Computed values

We ran r2SCAN+U+rVV10 on Sn3MnBr8 in R-3m, #166 and found that its closest Mn–Br contact distance is 2.73 angstrom and its closest Sn–Br contact distance is 2.96 angstrom.
When Pu2O2S in P-3m1 is calculated with r2SCAN, the closest Pu–O contact distance is 2.35 angstrom and the closest Pu–S contact distance is 2.95 angstrom.
When YZrIrO6 in P-1 is calculated with r2SCAN, the average volume per atom is 12.7 Å3/atom.
When ZnRu4Hf3 in R-3m, #166 ((0001) in-plane biaxial strain of +3%) is calculated with OFR2, the electronic density of states near the Fermi level (within about 0.2 eV) is 0.474 states/eV per atom.